a 0.5-µm-thick AlGaAs<sub>2</sub> layer doped at 1 × 10¹⁵ cm⁻³ was studied in PBE phonon scattering with HSE06-matched bands in an energy-diffusion equation, where its electrons' drift velocity at breakdown equals 0.541 10⁷ cm/s.